rhombohedral CaLa$_{2}$YIn$_{8}$ [R3m, no. 160]; mBEEF (remark: doubtful: it includes the strain energy of another functional's geometry); mixing enthalpy with respect to R3m CaY$_{3}$In$_{8}$ and R3m CaLa$_{3}$In$_{8}$: 7.972 meV per atom